Calculated properties

- SrRu3O9 [P21/m], neutral O vacancy: r²SCAN change in total cell magnetization due to one vacancy 0.00 Bohr magnetons
- CaMgIn₂Cl₆ [R3̄]: r²SCAN+rVV10 energy above the hull (EAH) 24 meV atom⁻¹, energy of cohesion 3.61 eV atom⁻¹, ρ 3.18 g cm⁻³
- Ta₄GaInC₂ [P6̄m2]: WC (remark: doubtful: it includes the strain energy of another functional's geometry) heat of formation -0.5 eV atom⁻¹
- Mn₂FePb [P4/mmm]: rMS-RPBEl atomic volume 16 Å3/atom
- SrMg₂P₂O₈ [P3̄]: HSE06 calculated band gap Eg 6.7 eV
- SrAg8In4 [I4/mmm]: r²SCAN ħω_p (intraband, unscreened) 5.49 eV, lowest unscreened intraband plasma energy over electric-field directions 4.96 eV, position of the lowest plasmon resonance 8.00 eV, quasi-static Q_LSPR (−ε1/ε2) at 633 nm 1.4, solar energy absorption of an opaque layer 25 %, visible light transmittance of a 10 nm film 30 %
- C₁₇H₁₆AgClN₂ [P1̄]: r²SCAN+rVV10 average Bader charge of Ag 0.43 e, average Bader charge of C 0.10 e, average Bader charge of N -1.33 e, average Bader charge of H 0.07 e, average Bader charge of Cl -0.66 e
- BaCu₂O₃ [Cmmm], at 300 K: r²SCAN phonon frequency below which 50% of the heat is carried for a grain size of 100 nm 93 cm-1, phonon frequency below which 90% of the heat is carried for a grain size of 100 nm 259 cm-1
- NaNi(SO₄)F·2H₂O [P2₁/m]: r²SCAN+U stiffness matrix element C46 -9.5 GPa
- CuVS₂ [P6₃/mmc]: r²SCAN dNN(Cu–S) 2.14 Å, dNN(V–S) 2.37 Å
- Pd₈Ga [I4/mmm]: r²SCAN imaginary part of the dielectric constant due to interband transitions at 3 eV 9.6, imaginary part of the dielectric constant due to interband transitions at 5 eV 5.1
- GeS on SnSb2Te4: r²SCAN+rVV10 with HSE06 band edges (remark: this method failed a lab check: barrier for holes) valence band step from GeS to SnSb₂Te₄ 0.499 eV
- hexagonal tantalum disilicide, neutral Ta vacancy defect, Ta-rich: r²SCAN formation energy before geometry optimization 4.09 eV, ΔM_tot 0.0 Bohr magnetons
- GaAl4P5 [Imm2], (100) surface, ending in GaAl4P5 over GaAl4P5, from the bulk band edges: r²SCAN VBM depth below vacuum 5.9 eV
- Cs₃Tl₃PbBr₈ [R3̄m]: r²SCAN+rVV10 me* 0.53 m_0
- Sr₂NiZn₃Ge₄ [P4̄m2]: r²SCAN number of 4p electrons per germanium atom in filled states 3.6, band center ε_4p − EF of occupied Ge states -2.88 eV